Calculated properties

Er₂H₂I₃Cl [P3m1] / r²SCAN+rVV10 / heat of formation: -1.5 eV atom⁻¹
rock-salt holmium monosulfide (100) deposited on tetragonal platinum(II) sulfide (101) / r²SCAN+rVV10 / minimum distance across the interface d_min: 2.63 Å / interface dipole: -2.69 eV
Pnma CaTiO3(010) on Pna21 CdP2(110), fit 3 / r²SCAN+rVV10 with HSE06 band edges / valence band lineup (CaTiO₃ measured from CdP₂): -2.53 eV / conduction band lineup (CaTiO₃ measured from CdP₂): -0.720 eV
YMn₂Ga₂ [I4/mmm] / r2SCAN / bulk modulus B0: 79 GPa
ThH₂I₂ [R3̄m] / r²SCAN+rVV10 / size of the H NMR quadrupolar coupling CQ: 0.033 MHz / highest H NQR frequency: 0.025 MHz / Vzz(I): 8.11 ×10²¹ V/m² / EFG asymmetry parameter η at the I site: 0.00 / size of the I NMR quadrupolar coupling CQ: 135 MHz / highest I NQR frequency: 40.5 MHz
SnV₃O₉ [Cc] / r²SCAN+U / Curie temperature TC: 9.2 K / mean-field critical temperature: 14 K / Curie-Weiss temperature θCW: 14 K / magnon bandwidth W: 13 meV / spin wave stiffness D: 36 meV Å² / micromagnetic exchange constant: 0.07 pJ/m
CoCr(BO3)2 [R-3] / r²SCAN+U / bulk modulus B: 203 GPa
LaZnPO [P4/nmm], P on O's site / HSE06 / E(3+/+) - E_VBM: 0.66 eV / E_CBM - E(3+/+): 0.78 eV / E(+/-) - E_VBM: 1.06 eV / E_CBM - E(+/-): 0.38 eV